Simulation summary

When MgZn4Cl10 (space group R-3m, #166) is calculated with r2SCAN+rVV10, the unit cell volume (hexagonal axes, 45 atoms) is 952.7 Å³ and the volume per atom is 21.17 Å³.

We ran PET-OMat-S (machine-learned potential) on IrCo2Al (space group Immm, #71) and found that its unit cell volume (8 atoms) is 100.6 Å³.

We ran GGA-PBE on Cu2TaNbS6 (space group Pmc2_1, #26) and found that its unit cell volume (20 atoms) is 405.9 Å³ and its volume per atom is 20.30 Å³.

We ran GGA-PBEsol on Ti6MoWFe4 (space group I4/mmm, #139) and found that its unit cell volume is 322.4 Å³ and its number of formula units Z is 2.

When Cr2TaNbC4 (space group Cmmm) is calculated with GGA-PBEsol, the unit cell volume (16 atoms) is 159.4 Å³.

When AlB2-type titanium diboride (space group P6/mmm, #191) is calculated with GGA-PBEsol, the unit cell volume is 25.11 Å³ and the number of atoms in the cell is 3.

When InGaAl3Sb5 (space group Cm, #8) is calculated with HSE, the unit cell volume is 606.2 Å³, the number of atoms in the cell is 20 and the volume per atom is 30.31 Å³.

When TlNiGaO4 (space group Imma, #74) is calculated with r2SCAN+U, the unit cell volume is 330.7 Å³ and the number of atoms in the cell is 28.

We ran r2SCAN-L on CoPtAs (space group P4/nmm) and found that its unit cell volume (Z = 2) is 84.56 Å³ and its volume per atom is 14.09 Å³.

When ZnB2GeN4 (space group I-42m) is calculated with N12, the unit cell volume is 130.1 Å³ and the number of formula units Z is 2.

We ran r²SCAN on TiMoGe2 (space group P-6m2, #187) and found that its unit cell volume (Z = 1) is 63.64 Å³.

We ran SevenNet-l3i5 (machine-learned potential) on Sc2AlCo3 (space group R-3m, #166) and found that its unit cell volume (hexagonal axes, Z = 3) is 258.1 Å³.

When Ta2CuAl5 (space group P4/mmm, #123) is calculated with EAM (force field), the unit cell volume is 128.7 Å³ and the number of atoms in the cell is 8.

When PbFCl-type BaFI is calculated with GGA-PBE, the unit cell volume is 182.4 Å³, the number of atoms in the cell is 6 and the volume per atom is 30.39 Å³.

When MgScAlO4 (space group R3m) is calculated with MACE-MPA-0 (machine-learned potential), the unit cell volume (hexagonal axes, 21 atoms) is 232.5 Å³.

We ran GGA-PBEsol on LaTe2 (space group Pmmn) and found that its unit cell volume (Z = 2) is 184.1 Å³.